Simulation summary

r2SCAN, static, by perturbation theory run on KAlTiO4 in Pnn2 finished: static powder SHG coefficient = 1.75 pm/V, static second-harmonic d coefficient for like polarizations in the most favorable direction = 2.72 pm/V
r2SCAN, static, by perturbation theory run on BiBeHBO4(OH) in P1, #1 finished: static powder SHG coefficient = 3.36 pm/V, largest zero-frequency second-harmonic coefficient d for co-polarized fields = 5.37 pm/V
r2SCAN, static, by perturbation theory run on KInBr4 in Ama2 finished: static powder SHG coefficient = 3.45 pm/V, static second-harmonic d coefficient for like polarizations in the most favorable direction = 4.78 pm/V
r2SCAN, static, by perturbation theory run on BiO(IO3) in Pca2_1, #29 finished: static powder SHG coefficient = 8.87 pm/V, static second-harmonic d coefficient for like polarizations in the most favorable direction = 15.11 pm/V
PBEsol, static, by perturbation theory run on CsAu(IO3)4 in P1 finished: static powder SHG coefficient = 17.12 pm/V, largest zero-frequency second-harmonic coefficient d for co-polarized fields = 30.63 pm/V
r2SCAN, static, by perturbation theory run on ordered NaSn0.5Ge0.5F3 in R3m, #160 finished: static powder SHG coefficient = 1.21 pm/V, static second-harmonic d coefficient for like polarizations in the most favorable direction = 2.32 pm/V
r2SCAN, static, by perturbation theory run on Li2ZnSiO4 in Pmn2_1, #31 finished: static powder SHG coefficient = 0.31 pm/V, static second-harmonic d coefficient for like polarizations in the most favorable direction = 0.71 pm/V
r2SCAN, static, by perturbation theory run on ZnS in Pmn2_1, #31 finished: static powder SHG coefficient = 2.95 pm/V, largest zero-frequency second-harmonic coefficient d for co-polarized fields = 5.85 pm/V